Simulation summary

We ran r²SCAN on a (110)-oriented CrRhSnO6 surface in #102 (outermost layer 3 O, subsurface Cr2Rh2Sn2O6) and found that its mean of the two principal surface stresses (tension positive) is 1.2 N/m. We ran r²SCAN on the (101) surface of ZrMnIr in Imma (ending in half a plane of Mn over Zr) and found that its mean of the two principal surface stresses (tension positive) is 0.8 N/m. When a (102)-oriented β-V2O5 surface in #11 (outermost layer O, subsurface V, O, O, O, 2 O, 2 V, 2 O, V and O) is calculated with r2SCAN+rVV10, the mean of the two principal surface stresses (tension positive) is 0.4 N/m. We ran r²SCAN on the (001) surface of Ag2NiRhF8 in P2/m (ending in half a plane of Ag over 2 F) and found that its mean of the two principal surface stresses (tension positive) is -0.1 N/m.